DFT results

crystal & symmetry & theory & total magnetic moment per atom [Bohr magnetons per atom] \\
\hline
KPbCo2Br8 & R-3 & r2SCAN+U+rVV10 & 0.00 \\